Fe3O4 (R-3) was studied in r2SCAN+U, where its volume of the unit cell (hexagonal axes) equals 1753 Å³ and its number of atoms in the cell equals 126.
Sn3GeO8 (P2/m) was studied in rigid-ion Morse (force field), where its volume of the conventional unit cell equals 135.5 Å³, its number of atoms in the cell equals 12 and its volume per atom equals 11.29 Å³.